First-principles data

[r2SCAN+SOC] LuGa4AlP6 (P3m1): volume of the unit cell (Z = 1) = 259.1 Å³, volume per atom = 21.59 Å³
[r2SCAN+rVV10] hexagonal KTaSe2 (P63/mmc): cell volume V (8 atoms) = 178.0 Å³
[DFT-r2SCAN] K3NdSm2O6 (C2/m): unit cell volume (24 atoms) = 415.0 Å³, volume per atom = 17.29 Å³
[DFT-r2SCAN] orthorhombic La2ZnGa3 (Fmmm): volume of the unit cell (Z = 8) = 1148 Å³
[DFT-r2SCAN] chalcopyrite AgAlSe2 (I-42d): unit cell volume = 393.9 Å³, number of formula units Z = 4, volume per atom = 24.62 Å³
[SevenNet-l3i5 (machine-learned potential)] monoclinic Li5GaO4 (P2/m): volume of the conventional unit cell = 85.24 Å³, number of formula units Z = 1, volume per atom = 8.524 Å³
[MACE-MPA-0 (machine-learned potential)] 15R-ZnS (R3m): cell volume (hexagonal axes) = 607.7 Å³, number of formula units Z = 15
[MACE-MPA-0 (machine-learned potential)] monoclinic Ga3AlSbN3 (Pm): unit cell volume = 128.7 Å³, number of formula units Z = 1, volume per atom = 16.09 Å³
[r2SCAN+rVV10] Ti2SBr4 (Cm): unit cell volume = 701.7 Å³, number of atoms in the cell = 28, volume per atom = 25.06 Å³
[DFT (LDA)] rhombohedral MgI2 (R-3m): volume of the unit cell (hexagonal axes) = 289.9 Å³, number of formula units Z = 3, volume per atom = 32.22 Å³
[DFT-PBEsol] rhombohedral MgCuSSe (R3m): conventional cell volume (hexagonal axes, 24 atoms) = 506.0 Å³
[DFT-r2SCAN] fluorite-type CoSi2 (Fm-3m): cell volume V = 150.1 Å³, number of formula units Z = 4, volume per atom = 12.51 Å³
[HSE06+D3] orthorhombic Na2(NH2)Br (Cmm2): unit-cell volume (12 atoms) = 174.7 Å³
[DFT-PBEsol] orthorhombic VNbS4 (Cmmm): unit cell volume (Z = 2) = 218.7 Å³, volume per atom = 18.22 Å³
[DFT-r2SCAN] orthorhombic Cs2LiCu5Se6 (Pmn21): unit cell volume = 648.5 Å³, number of atoms in the cell = 28
[r2SCAN+rVV10] Ca2ZrS4 (Cmmm): volume of the conventional unit cell (14 atoms) = 345.2 Å³
[r2SCAN+rVV10] monoclinic Ti2Ni4P3 (Pm): unit cell volume = 749.1 Å³, number of atoms in the cell = 63
[DFT (LDA)] ZnMnTe2 (Pmmm): unit cell volume = 86.58 Å³, number of atoms in the cell = 4
[r2SCAN+rVV10] triclinic C18H13BrSe (P-1): volume of the unit cell (66 atoms) = 679.1 Å³
[DFT-r2SCAN] trigonal RbLiCdF6 (P312): unit cell volume (9 atoms) = 151.9 Å³
[SOGGA11] HfMnIrRh (F-43m): volume of the conventional unit cell = 258.3 Å³, number of atoms in the cell = 16
[DFT-r2SCAN] triclinic Na4Sb2O5 (P-1): unit cell volume = 334.4 Å³, number of atoms in the cell = 22
[DFT-r2SCAN] Sr7Cu16TiO24 (Cm): volume of the conventional unit cell (Z = 2) = 1239 Å³, volume per atom = 12.91 Å³
[DFT-HSE06] hexagonal Nb2Si (P-62m): volume of the conventional unit cell = 146.4 Å³, number of atoms in the cell = 9
[DFT-PBEsol] tetragonal In5GaTe8 (I-4): conventional cell volume (28 atoms) = 887.9 Å³
[DFT-r2SCAN] monoclinic K16BiV15O48 (Pm): unit cell volume = 1267 Å³, number of formula units Z = 1
[DFT-PBEsol] rocksalt ScSb (Fm-3m): volume of the conventional unit cell = 195.6 Å³, number of formula units Z = 4
[DFT-r2SCAN] LiZnN (F-43m): conventional cell volume (12 atoms) = 115.1 Å³
[r2SCAN+rVV10] rhombohedral Zn6SnSSe6 (R3m): unit cell volume (hexagonal axes) = 1015 Å³, number of formula units Z = 3
[SevenNet-l3i5 (machine-learned potential)] trigonal CaCu2Te2 (P-3m1): cell volume V = 121.4 Å³, number of formula units Z = 1
[DFT-r2SCAN] orthorhombic YCoSn2 (Cmcm): volume of the conventional unit cell = 331.5 Å³, number of formula units Z = 4
[DFT-HSE06] orthorhombic HfSe2 (Pnma): conventional cell volume = 248.1 Å³, number of atoms in the cell = 12, volume per atom = 20.68 Å³